- In2Cd3S6 in R3: r2SCAN+rVV10 in-plane (ab) hole effective mass 3.2 m_0, c-axis hole effective mass 0.60 m_0
- Ba3AsN in P6_3/mmc: r2SCAN+rVV10 in-plane (ab) hole effective mass 0.58 m_0, c-axis hole effective mass 0.22 m_0
- SnRb2IBr5 in I4mm: r2SCAN+rVV10 in-plane (ab) hole effective mass 2.0 m_0, c-axis hole effective mass 0.74 m_0
- LaAlV2O8 in P-3m1: r2SCAN in-plane (ab) hole effective mass 1.4 m_0